First-principles data

Task: estimate the HSE06+BSE result for tetragonal AgYF4 [#123] (on the lattice of AgSbF4).
Answer: binding energy of the lowest zero-momentum exciton 2.118 eV, reflectance at 589 nm 5.132 % and real refractive index (589 nm) 1.586

Q: What does HSE06+BSE give for monoclinic SrPbTi2SnO8 [#8]?
A: The binding energy of the lowest zero-momentum exciton is 0.628 eV, the photon energy of the first optically allowed exciton resonance is 3.132 eV and the refractive index at 589 nm including excitonic effects is 2.270.

Task: estimate the HSE06+BSE result for AlNbO4 [Cmmm] (-3% uniaxial strain along [100]).
Answer: binding energy of the lowest zero-momentum exciton 0.583 eV

Task: estimate the G0W0+BSE result for BaSrScBiO6 [R3].
Answer: binding energy of the lowest zero-momentum exciton 0.605 eV and refractive index at 589 nm including excitonic effects 2.155

When unstrained SiO2 (tridymite, Cc) is measured, the refractive index is 1.47 (at 589 nm, average over directions). When unstrained SiO2 (α-quartz, P3121) is measured, the exciton binding energy is 0.6 eV (single crystal, approximate, absorption edge minus first exciton peak).
Q: What does HSE06+BSE give for SiO2 [Cc] (-0.75% biaxial strain in the (001) plane)?
A: The binding energy of the lowest zero-momentum exciton is 1.423 eV and the refractive index at 589 nm including excitonic effects is 1.558.

Task: estimate the G0W0+BSE result for cubic HfSiO4 [#216] (-1.2% uniaxial strain along [110]).
Answer: binding energy of the lowest zero-momentum exciton 1.241 eV and refractive index at 589 nm including excitonic effects 1.583

Task: estimate the HSE06+BSE result for rhombohedral Na2ZrSeO6 [#148] (-2% biaxial strain in the (0001) plane).
Answer: binding energy of the lowest zero-momentum exciton 0.540 eV and refractive index at 589 nm including excitonic effects 2.021

Q: What does HSE06+BSE give for monoclinic Ca2UAs2O10 [#12] (remark: doubtful)?
A: The binding energy of the lowest zero-momentum exciton is 2.394 eV.

Experiment gives unstrained Sc2O3 (cubic, Ia-3) a refractive index of 1.9943 (at 589 nm).
Q: What does HSE06+BSE give for Sc2O3 [C2/m] (on the lattice of Ga2O3) (remark: doubtful: a control may not isolate what it is meant to, or may not be quite as described)?
A: The binding energy of the lowest zero-momentum exciton is 0.465 eV and the refractive index at 589 nm including excitonic effects is 2.116.

As measured, H3PO4 (P21/c) has a refractive index of 1.455 (at 589 nm, least principal value).
Task: estimate the HSE06+BSE result for H3PO4 [Cm].
Answer: binding energy of the lowest zero-momentum exciton 1.441 eV, photon energy of the first optically allowed exciton resonance 6.785 eV and refractive index at 589 nm including excitonic effects 1.587

Q: What does HSE06+BSE give for rhombohedral CsSrCaO6Cl [#146]?
A: The binding energy of the lowest zero-momentum exciton is 1.664 eV.

Q: What does G0W0+BSE give for AgHgPS2O2 [C2]?
A: The binding energy of the lowest zero-momentum exciton is 0.371 eV, the photon energy of the first optically allowed exciton resonance is 3.109 eV and the refractive index at 589 nm including excitonic effects is 2.310.

Task: estimate the HSE06+BSE result for PTaO4 [Cm].
Answer: binding energy of the lowest zero-momentum exciton 0.529 eV, photon energy of the first optically allowed exciton resonance 2.929 eV and refractive index at 589 nm including excitonic effects 2.369

Task: estimate the HSE06+BSE result for trigonal CsTlTiF6 [#149].
Answer: binding energy of the lowest zero-momentum exciton 2.441 eV, photon energy of the first optically allowed exciton resonance 2.990 eV and refractive index at 589 nm including excitonic effects 1.738

Task: estimate the HSE06+BSE result for tetragonal Sr2ZnF6 [#139].
Answer: binding energy of the lowest zero-momentum exciton 1.941 eV, photon energy of the first optically allowed exciton resonance 6.731 eV and refractive index at 589 nm including excitonic effects 1.522

Q: What does HSE06+BSE give for SrTeF6 [C2/m]?
A: The binding energy of the lowest zero-momentum exciton is 2.017 eV, the photon energy of the first optically allowed exciton resonance is 3.653 eV and the refractive index at 589 nm including excitonic effects is 1.664.